Calculations on monoclinic AsGaInN in Pm with PET-OMat-S (machine-learned potential) yield a cell volume V (16 atoms) of 312.7 Å³.